Calculated properties

Formula; Space group; Method; Electronic DOS at the Fermi energy [per eV per atom]
MgZrIr2; Fm-3m, No. 225; DFT-r2SCAN; 0.079
Mg7In3; C2/m, No. 12; DFT-r2SCAN; 0.38
Ba2PdAl2; R-3m, No. 166; DFT-r2SCAN; 0.64
LiSr2AlSi2; Ibam, No. 72; DFT-r2SCAN; 0.045